Computed values

With r²SCAN, we obtain for Ca4AgGa (space group P4/mmm) a bulk modulus B of 28 GPa.
With r²SCAN, we obtain for Be2Sn2As3P (space group C2) (at 300 K) an a-axis phonon thermal conductivity κ$_{ph}$ of 24 W/m-K, a b-axis lattice thermal conductivity of 25 W/m-K and a κ$_{ph}$ ∥ c of 25 W/m-K.
Calculations on recoil-free γ-ray resonance absorption by tin-119 in SnAl$_{5}$Ca$_{5}$ (space group P$\bar{6}$m2, #187) with r²SCAN yield a tin isomer shift referenced to SnO$_{2}$ or CaSnO$_{3}$ of 1.95 mm/s, a quadrupolar splitting for Sn of -0.44 mm/s, a V$_{zz}$ at the Sn nucleus of 5.26 ×10²¹ V/m² and a Sn quadrupolar asymmetry parameter η$_{Q}$ of 0.00.
Calculations on melt-quenched amorphous hafnium tantalum silicon oxide (Ta/(Hf+Ta+Si) = 0.21, Si/(Hf+Ta+Si) = 0.13) with r2SCAN+rVV10 (remark: a learned potential made the glass) yield an average BEC of Hf of 4.96 e, an average BEC of O of -2.35 e, an average BEC of Si of 3.63 e and an average BEC of Ta of 5.57 e.
Calculations on AlMoV$_{4}$ (space group P4/mmm, #123) (under an applied pressure of 6 GPa) with r²SCAN yield a lowest ω$_{opt}$(Γ) (< 0 if imaginary) of 102.5 cm-1.
Calculations on BaNpO2(PO4)·H2O (space group P21/c) with r²SCAN yield a formation enthalpy of -2.63 eV atom⁻¹.
With r2SCAN+rVV10, we obtain for CuSrPF (space group P4/nmm, #129) a spectral bandwidth of optical hyperbolicity of 0.23 eV, a metric chroma (C*) of 4, a CIE 1976 lightness (L*) of 64, an a* (CIE 1976 L*a*b*) of -3, a b* of -3 and a lowest principal plasma energy of 0.01 eV.
With r²SCAN, we obtain for Sr2AlGe3 (space group Fmmm) a plasma energy ħω_p of 4.05 eV, a root-mean-square Fermi velocity of 5.94 ×10⁵ m/s, a ρλ of 19.3 ×10⁻¹⁶ Ω m², a minimum plasma energy ħω_p of 2.26 eV, a largest principal plasma frequency of 5.58 eV and a resistivity × MFP along the best axis of 11.0 ×10⁻¹⁶ Ω m².
With GGA-PBEsol, we obtain for TiZrHf$_{2}$N$_{4}$ (space group C2/m, #12) a formation enthalpy of -1.95 eV atom⁻¹.
Calculations on SnBaB$_{12}$ (space group Fm$\bar{3}$m, #225) with r²SCAN yield a computed E$_{g}$^dir of 0.50 eV and a computed band gap with SOC of 0.51 eV.
With r2SCAN+rVV10, we obtain for ZnKAs (space group P$\bar{6}$m2, #187) an in-plane (ab) electron effective mass of 0.072 m₀ and an electron mass parallel to the c-axis of 0.34 m₀.
With PBEsol+DMFT, we obtain for Al$_{4}$NbY (space group F$\bar{4}$3m, #216) a computed VBM–CBM gap of 0.00 eV.
With r²SCAN, we obtain for AgPtMgBa (space group R3m, #160) a N_5d(E$_{F}$) of Ba in states/(eV·Ba atom) of 0.43, a N_5d(E$_{F}$) of Pt in states/(eV·Pt atom) of 0.14 and a N_4d(E$_{F}$) of Ag in states/(eV·Ag atom) of 0.022.
With r²SCAN, we obtain for HfNi4P2 (space group P42/mnm) a V$_{zz}$ at the Hf nucleus of -9.23 ×10²¹ V/m², a Hf quadrupolar asymmetry parameter η$_{Q}$ of 0.72, a magnitude of the Hf quadrupole coupling constant of 752 MHz, a highest Hf NQR frequency of 152 MHz, a V$_{zz}$ at the Ni nucleus of -2.33 ×10²¹ V/m² and a Ni quadrupolar asymmetry parameter η$_{Q}$ of 0.56.
With r²SCAN, we obtain for the (001) surface of Ge (space group P43212) (ending in half a plane of Ge over Ge, Ge, Ge and Ge) a surface energy σ of 1.01 J m⁻². Experiment gives Ge (Fd-3m) a surface energy of 1.06 J/m² ({111} implied).
Calculations on NiMo$_{2}$Ti$_{2}$ (space group I4/mmm, #139) with r²SCAN yield an unscreened intraband plasma energy of 4.34 eV, an unscreened plasma energy (minimum over polarisation directions) of 3.28 eV, a first (lowest) plasmon energy of 12.46 eV, a percentage of solar radiation absorbed by an opaque slab of 37 %, a luminous transmittance of a 10 nm thick film of 14 % and a spectral width of the indefinite-permittivity range of 0.00 eV.
With r2SCAN with HSE06 band edges, we obtain for a carbon vacancy in Sr$_{3}$CoC$_{3}$N$_{3}$ (space group P6$_{3}$/m, #176) a number of unpaired spins in charge state +1 of 1, a number of unpaired spins in charge state -1 of 1 and a number of unpaired spins in charge state -2 of 0.00.
Calculations on MgNiPt2 (space group P4/mmm) with r²SCAN yield a Bader partial charge averaged over Mg sites of 1.63 e, a Bader partial charge averaged over Ni sites of 0.36 e and a Bader partial charge averaged over Pt sites of -1.00 e.
Calculations on ScCoTe (space group F$\bar{4}$3m, #216) (at T = 600 K) with r²SCAN yield a frequency ω at which the normalized cumulative κ$_{L}$ reaches 50% of 95 cm-1 and a frequency ω at which the normalized cumulative κ$_{L}$ reaches 90% of 145 cm-1.
With r2SCAN+D3(BJ), we obtain for ordered PtSe$_{1.5}$Te$_{0.5}$ (space group P3m1, #156) (under uniaxial strain of -2% in the [1$\bar{1}$00] direction) (remark: without LO-TO splitting) a top zone-centre optical mode of 225 cm-1.
Calculations on Ga$_{9}$Y$_{2}$Ca (space group P4/mmm, #123) with r²SCAN yield a resistivity–mean free path product along the worst axis of 10.8 ×10⁻¹⁶ Ω m².
Calculations on Al$_{7}$Au$_{2}$La$_{3}$ (space group R$\bar{3}$m, #166) with r²SCAN yield a formation enthalpy of -0.64 eV atom⁻¹.
With r2SCAN-L, we obtain for FePS$_{4}$ (space group C2/m, #12) (in the FePSe$_{4}$ lattice) a net magnetization of 0.17 μB/atom.
Calculations on C$_{24}$H$_{32}$N$_{2}$O$_{4}$ (space group P$\bar{1}$, #2) with r2SCAN+rVV10 shifted to the HSE06 gap yield a n (λ = 589 nm, E at 30° to a) of 1.71, a principal refractive index at 589 nm (20° from b) of 1.80 and a 589 nm refractive index for polarization 39° off the c-axis of 3.11.
Calculations on AlWVTi (space group F$\bar{4}$3m, #216) with r²SCAN yield a real dielectric function ε$_{1}$(633 nm) of 3.7 and an ε″(633 nm) of 25.
Calculations on Ga2HfO5 (space group Cmcm) with revTPSS yield a median energy of optical transitions of 9.462 eV.
With r²SCAN, we obtain for AgAl5 (space group P4/mmm) an absorption cross section per particle volume (C$_{abs}$/V) for a small sphere immersed in water, 400 to 700 nm of 3.9 μm²/μm³ and an absorption cross section per particle volume (C$_{abs}$/V) for a small sphere immersed in water, 700 to 1350 nm of 1.4 μm²/μm³.
Calculations on a configurationally random alloy of GdV$_{0.75}$Ga$_{0.25}$O$_{3}$ (space group Pnma, #62) with r2SCAN+U yield a volume of 11.5 A^3/atom.
Calculations on Mo$_{6}$CuSe$_{6}$ (space group C2/m, #12) with r2SCAN+rVV10 yield a N(E$_{F}$) of 0.38 per eV per atom.
With r2SCAN + spin-orbit coupling, we obtain for rocksalt TbN (remark: The undoped crystal's own electrons and holes change the coefficient by 10 μV/K or more up to 10¹⁹ per cm³ at 600 K and up to 10²⁰ at 900 K, and the second set's often at heavier doping and lower temperature too. Those values, of which some even have their sign reversed, hang on the gap, and on giving electrons and holes the same relaxation time. r2SCAN usually makes a gap too narrow. In the DFT code and without spin-orbit coupling, HSE06 gives these bands a gap of 0.79 eV) an intrinsic thermopower at 300 K with a scattering rate proportional to the density of states of -440 uV/K, an intrinsic thermopower at 600 K with a scattering rate proportional to the density of states of -271 uV/K and an intrinsic thermopower at 900 K with a scattering rate proportional to the density of states of -212 uV/K.
Calculations on dolomite-type BaTiB$_{2}$O$_{6}$ with HSE yield a computed VBM–CBM gap of 4.34 eV.
Calculations on Tl(0001)/FeB-structured ZrSi(111) with r2SCAN+rVV10 yield an interfacial work of separation of 1.37 J m⁻², an adhesion work (no more than twice the surface energy of the metal) of 0.94 J m⁻², a contact angle of 0 degrees and an equilibrium interfacial distance d$_{0}$ of 1.88 Å.